{"compound": "Mn2RuN", "space_group": "R3m", "method": "r2SCAN", "stiffness coefficient c11 [GPa]": 305, "stiffness coefficient c12 [GPa]": 79.1, "stiffness coefficient c13 [GPa]": 98.2, "stiffness coefficient c33 [GPa]": 369, "stiffness coefficient c44 [GPa]": 99.9, "stiffness coefficient c14 [GPa]": -7.5}
{"compound": "Hf2ZrN4", "space_group": "Cmcm, no. 63", "method": "r2SCAN", "stiffness coefficient c44 [GPa]": 166, "stiffness coefficient c55 [GPa]": 73.0, "stiffness coefficient c66 [GPa]": 144}
{"compound": "CuC4N2H4Cl2", "space_group": "C2/m", "method": "r²SCAN+rVV10", "stiffness coefficient c44 [GPa]": 12.4, "stiffness coefficient c55 [GPa]": 7.2, "stiffness coefficient c66 [GPa]": 10.6, "stiffness coefficient c15 [GPa]": -5.0, "stiffness coefficient c25 [GPa]": 0.5, "stiffness coefficient c35 [GPa]": -1.4}
{"compound": "NbV2Mo2", "space_group": "R-3m, no. 166", "method": "r2SCAN", "stiffness coefficient c11 [GPa]": 317, "stiffness coefficient c12 [GPa]": 166, "stiffness coefficient c13 [GPa]": 182, "stiffness coefficient c33 [GPa]": 267, "stiffness coefficient c44 [GPa]": 101, "stiffness coefficient c14 [GPa]": 26.7}
{"compound": "Ru5PdGa6", "space_group": "Immm, no. 71", "method": "r2SCAN", "stiffness coefficient c11 [GPa]": 358, "stiffness coefficient c12 [GPa]": 150, "stiffness coefficient c13 [GPa]": 143, "stiffness coefficient c22 [GPa]": 341, "stiffness coefficient c23 [GPa]": 153, "stiffness coefficient c33 [GPa]": 352}
{"compound": "La4SbTe2S", "space_group": "P2/m, no. 10", "method": "r²SCAN+rVV10", "stiffness coefficient c44 [GPa]": 53.6, "stiffness coefficient c55 [GPa]": 52.6, "stiffness coefficient c66 [GPa]": 36.3, "stiffness coefficient c15 [GPa]": -23.9, "stiffness coefficient c25 [GPa]": 24.2, "stiffness coefficient c35 [GPa]": -0.2}
{"compound": "Ta2SeS2", "space_group": "P21/m, no. 11", "method": "r2SCAN", "stiffness coefficient c46 [GPa]": 13.8}
{"compound": "Ti2NbS6", "space_group": "C2/m, no. 12", "method": "r²SCAN+rVV10", "stiffness coefficient c44 [GPa]": 40.2, "stiffness coefficient c55 [GPa]": 42.1, "stiffness coefficient c66 [GPa]": 28.4, "stiffness coefficient c15 [GPa]": 18.1, "stiffness coefficient c25 [GPa]": 10.4, "stiffness coefficient c35 [GPa]": 37.7}
{"compound": "CsCeSiSe4", "space_group": "P212121, no. 19", "method": "r²SCAN+rVV10", "stiffness coefficient c44 [GPa]": 10.9, "stiffness coefficient c55 [GPa]": 6.5, "stiffness coefficient c66 [GPa]": 12.4}
{"compound": "CaY2Ga9", "space_group": "P4/mmm", "method": "r2SCAN", "stiffness coefficient c11 [GPa]": 113, "stiffness coefficient c12 [GPa]": 39.6, "stiffness coefficient c13 [GPa]": 38.2, "stiffness coefficient c33 [GPa]": 114, "stiffness coefficient c44 [GPa]": 41.6, "stiffness coefficient c66 [GPa]": 42.2}
{"compound": "VZn6", "space_group": "Fm-3m, no. 225", "method": "r2SCAN", "stiffness coefficient c11 [GPa]": 124, "stiffness coefficient c12 [GPa]": 74.3, "stiffness coefficient c44 [GPa]": 61.1}
{"compound": "Ba2Cu3ZnF14", "space_group": "C2/c, no. 15", "method": "r2SCAN", "stiffness coefficient c46 [GPa]": -7.0}